Simulation summary

crystal & symmetry & method & heat of formation [eV atom⁻¹] \\
\hline
La$_{2}$CuFeO$_{6}$ & R$\bar{3}$ & r2SCAN+U & -2.6 \\